First-principles data

hybrid DFT (HSE06) run on Rb2AgNbS4 in Fddd finished: calculated least direct gap = 2.88 eV
hybrid DFT (HSE06) run on PbSO4 in I-42m finished: calculated least direct gap = 5.74 eV
hybrid DFT (HSE06) run on SrCu2ZnO4 in I4mm finished: calculated least direct gap = 2.35 eV, density = 5.29 g/cm³
hybrid DFT (HSE06) run on lizardite Mg3Si2O5(OH)4 in P63cm finished: calculated least direct gap = 6.28 eV
hybrid DFT (HSE06) run on CsPt2O3 in P-3m1 finished: calculated least direct gap = 2.64 eV
DFT-PBE run on SnSiO3 in R3m finished: calculated least direct gap = 2.41 eV
hybrid DFT (HSE06) run on Li2Cd2GePo5 in C2 finished: calculated least direct gap = 0.84 eV, density = 6.42 g/cm³, energy above competing phases = 51 meV/atom
hybrid DFT (HSE06) run on Li4CoAl3O8 in R-3m finished: calculated least direct gap = 4.88 eV